First-principles data

PBEsol+DMFT run on CoNiAg4 (P4/mmm), cell parameters taken from CoNiCu4 finished: electronic specific heat coefficient = 31.758 mJ/(mol K²)
PBEsol+DMFT run on Sc3CoGa3Ge2 (P-62m), uniaxially strained by -1.5% along [1-100] finished: electronic specific heat coefficient = 6.543 mJ/(mol K²)
PBEsol+DMFT run on RuPt4Zn (P4/mmm) finished: electronic specific heat coefficient = 13.476 mJ/(mol K²)
PBEsol+DMFT run on NiCo2CuAl4 (R-3m) finished: electronic specific heat coefficient = 12.960 mJ/(mol K²)
PBEsol+DMFT run on Ni2Ir (P-6m2) finished: electronic specific heat coefficient = 16.575 mJ/(mol K²)
PBEsol+DMFT run on α-titanium (Ti), +1% equibiaxial strain in (10-10) finished: electronic specific heat coefficient = 2.702 mJ/(mol K²); vs experiment: unstrained Ti (α, A3, P63/mmc): Sommerfeld coefficient 3.3 mJ/(mol K²)
PBEsol+DMFT run on ReRh5Ni2 (I4/mmm) finished: electronic specific heat coefficient = 31.960 mJ/(mol K²)
PBEsol+DMFT run on Co7Ag (P-6m2) finished: electronic specific heat coefficient = 175.52 mJ/(mol K²)